{"formula": "Rb2AgGdF6", "sg": "Fm-3m", "xc": "DFT (r2SCAN)", "mean electron effective mass [electron masses]": 0.53}
{"formula": "C7H8S", "sg": "P21, monoclinic", "case": "(010) biaxial strain, ε = +2.4%", "xc": "SCC-DFTB+LJ (tight binding)", "remark": "doubtful", "mean electron effective mass [electron masses]": 7.80}